DFT results

| formula | symmetry | functional | result |
|---|---|---|---|
| LuHBr | R-3m | DFT (PBE) | density ρ 6.71 g cm⁻³; energy above the convex hull of competing phases -17 meV per atom; cohesive energy per atom 3.78 eV atom⁻¹; D(EF) 0.14 per eV per atom |
| α-titanium nitride bromide | - | DFT-LDA | density ρ 4.54 g cm⁻³ |
| Cs2CuCoS2Cl | Cccm | r2SCAN meta-GGA | density ρ 4.52 g cm⁻³; energy above the convex hull of competing phases 1 meV per atom; cohesive energy per atom 3.64 eV atom⁻¹ |
| C14 Laves phase KPb2 | - | r2SCAN meta-GGA | density ρ 7.12 g cm⁻³; energy above the convex hull of competing phases 13 meV per atom; cohesive energy per atom 2.43 eV atom⁻¹; D(EF) 0.39 per eV per atom |